{"compound": "Ca2Fe2O7", "space_group": "Imma", "method": "r2SCAN+U", "product of resistivity and electron mean free path along the least favourable axis [×10⁻¹⁶ Ω m²]": 95.2}
{"compound": "Al2Ni9Ta", "space_group": "P4/mmm", "method": "DFT-r2SCAN", "product of resistivity and electron mean free path along the least favourable axis [×10⁻¹⁶ Ω m²]": 39.9, "current spin polarization [%]": 9}
{"compound": "Ag2Rh2Sr5", "space_group": "Cmce", "method": "DFT-r2SCAN", "product of resistivity and electron mean free path along the least favourable axis [×10⁻¹⁶ Ω m²]": 49.5}
{"compound": "SnZr4SiC2", "space_group": "P-6m2", "method": "DFT-r2SCAN", "product of resistivity and electron mean free path along the least favourable axis [×10⁻¹⁶ Ω m²]": 47.6}
{"compound": "InCu2Zr2", "space_group": "P4/mbm", "method": "DFT-r2SCAN", "product of resistivity and electron mean free path along the least favourable axis [×10⁻¹⁶ Ω m²]": 37.7}
{"compound": "Pd2NdGe", "space_group": "Pnma", "method": "DFT-r2SCAN", "product of resistivity and electron mean free path along the least favourable axis [×10⁻¹⁶ Ω m²]": 57.0}
{"compound": "Al4Pd2IrLa", "space_group": "R-3m", "method": "DFT-r2SCAN", "product of resistivity and electron mean free path along the least favourable axis [×10⁻¹⁶ Ω m²]": 26.2}
{"compound": "CoTi6N", "space_group": "P-1", "method": "DFT-r2SCAN", "product of resistivity and electron mean free path along the least favourable axis [×10⁻¹⁶ Ω m²]": 42.6}
{"compound": "AuAc4I5", "space_group": "C2/m", "method": "r2SCAN+rVV10", "product of resistivity and electron mean free path along the least favourable axis [×10⁻¹⁶ Ω m²]": 249}
{"compound": "PtRhSr2N", "space_group": "P4/mmm", "method": "DFT-r2SCAN", "product of resistivity and electron mean free path along the least favourable axis [×10⁻¹⁶ Ω m²]": 103}
{"compound": "Sr3InO", "space_group": "C2/m", "method": "r2SCAN+rVV10", "product of resistivity and electron mean free path along the least favourable axis [×10⁻¹⁶ Ω m²]": 70.4}
{"compound": "HgPdNa", "space_group": "Imma", "method": "DFT-r2SCAN", "product of resistivity and electron mean free path along the least favourable axis [×10⁻¹⁶ Ω m²]": 19.6}
{"compound": "Ga2Zn2Ca", "space_group": "I4/mmm", "method": "DFT-r2SCAN", "product of resistivity and electron mean free path along the least favourable axis [×10⁻¹⁶ Ω m²]": 13.3}
{"compound": "Cu2YLa3", "space_group": "Pmc21", "method": "DFT-r2SCAN", "product of resistivity and electron mean free path along the least favourable axis [×10⁻¹⁶ Ω m²]": 45.7}
{"compound": "Co3MgSc4", "space_group": "P4/mmm", "method": "DFT-r2SCAN", "product of resistivity and electron mean free path along the least favourable axis [×10⁻¹⁶ Ω m²]": 30.3, "current spin polarization [%]": 83}
{"compound": "Pt2Ni3", "space_group": "I4/mmm", "method": "DFT-r2SCAN", "product of resistivity and electron mean free path along the least favourable axis [×10⁻¹⁶ Ω m²]": 8.51, "current spin polarization [%]": 31}
{"compound": "Al4AuPt", "space_group": "P4/mmm", "method": "DFT-r2SCAN", "product of resistivity and electron mean free path along the least favourable axis [×10⁻¹⁶ Ω m²]": 10.0}
{"compound": "Ir12FeCr3", "space_group": "P4/mmm", "method": "DFT-r2SCAN", "product of resistivity and electron mean free path along the least favourable axis [×10⁻¹⁶ Ω m²]": 12.1, "current spin polarization [%]": 23}
{"compound": "AlIr4", "space_group": "I4/m", "method": "DFT-r2SCAN", "product of resistivity and electron mean free path along the least favourable axis [×10⁻¹⁶ Ω m²]": 12.3}
{"compound": "YMg10Ag2", "space_group": "Fmmm", "method": "DFT-r2SCAN", "product of resistivity and electron mean free path along the least favourable axis [×10⁻¹⁶ Ω m²]": 15.7}
{"compound": "HfZrCo", "space_group": "Ima2", "method": "DFT-r2SCAN", "product of resistivity and electron mean free path along the least favourable axis [×10⁻¹⁶ Ω m²]": 21.0}
{"compound": "Sn4SbSe3", "space_group": "I4/mmm", "method": "r2SCAN+rVV10", "product of resistivity and electron mean free path along the least favourable axis [×10⁻¹⁶ Ω m²]": 45.0}
{"compound": "HfSbAs", "space_group": "P4/nmm", "method": "DFT-r2SCAN", "product of resistivity and electron mean free path along the least favourable axis [×10⁻¹⁶ Ω m²]": 47.1}
{"compound": "AmZnPO", "space_group": "R-3m", "method": "DFT-r2SCAN", "product of resistivity and electron mean free path along the least favourable axis [×10⁻¹⁶ Ω m²]": 80.2, "current spin polarization [%]": 100}